DFT results

Task: estimate the MACE-MPA-0 (machine-learned potential) result for ZrCuSn (Pnma).
Answer: cell volume V (12 atoms) 228.8 Å³